{"formula": "Co2NiSi6", "sg": "I4/mmm", "xc": "GGA-PBE", "volume of the conventional unit cell (18 atoms) [Å³]": 234.2}
{"formula": "GeCSi6", "sg": "Cm, #8", "xc": "LDA", "volume of the conventional unit cell [Å³]": 277.6, "number of atoms in the cell": 16}
{"formula": "Np3BaK4O12", "sg": "Im-3m, #229", "xc": "r²SCAN", "volume of the conventional unit cell (Z = 2) [Å³]": 672.4}
{"formula": "Ga2AlPAs2", "sg": "Imm2", "xc": "GGA-PBE", "volume of the conventional unit cell (12 atoms) [Å³]": 272.3}
{"formula": "CrHfC", "sg": "P3m1, #156", "xc": "HSE", "volume of the conventional unit cell [Å³]": 41.81, "number of formula units Z": 1, "volume per atom [Å³]": 13.94}
{"formula": "BaGeS2", "sg": "Pm", "xc": "PET-OMAD-S (machine-learned potential)", "volume of the conventional unit cell [Å³]": 101.6, "number of atoms in the cell": 4}
{"formula": "LiRuGe", "sg": "P4/nmm", "xc": "GGA-PBE", "volume of the conventional unit cell (Z = 2) [Å³]": 99.78, "volume per atom [Å³]": 16.63}
{"formula": "CoKC4O4", "sg": "R3, #146", "xc": "r2SCAN+rVV10", "volume of the conventional unit cell (hexagonal axes) [Å³]": 595.5, "number of atoms in the cell": 30}
{"formula": "Ag5Sr", "sg": "F-43m, #216", "xc": "HSE", "volume of the conventional unit cell (24 atoms) [Å³]": 517.4}
{"formula": "GaIn4As5", "sg": "I-4m2, #119", "xc": "GGA-PBE", "volume of the conventional unit cell [Å³]": 567.7, "number of formula units Z": 2, "volume per atom [Å³]": 28.39}
{"formula": "Sc2Mg3Pd4", "sg": "P-3m1", "xc": "r²SCAN", "volume of the conventional unit cell (9 atoms) [Å³]": 155.9}
{"formula": "BiYO4", "sg": "P2/c, #13", "xc": "r²SCAN", "volume of the conventional unit cell [Å³]": 157.8, "number of formula units Z": 2}
{"formula": "Ti3SrBa2O9", "sg": "Pm, #6", "xc": "rigid-ion Morse (force field)", "remark": "doubtful", "volume of the conventional unit cell [Å³]": 188.6, "number of formula units Z": 1}
{"formula": "PtCs2N2", "sg": "Immm, #71", "xc": "r2SCAN+rVV10", "volume of the conventional unit cell [Å³]": 277.2, "number of formula units Z": 2, "volume per atom [Å³]": 27.72}
{"formula": "Bi3Cd4Cs", "sg": "P4/mmm, #123", "xc": "PBEsol+D3(BJ)", "remark": "doubtful: it relaxed to a cell whose proportions differ from the given one's by over 8%", "volume of the conventional unit cell [Å³]": 242.3, "number of atoms in the cell": 8}
{"formula": "BeSiN2", "sg": "P212121", "xc": "HSE", "volume of the conventional unit cell [Å³]": 137.6, "number of formula units Z": 4, "volume per atom [Å³]": 8.600}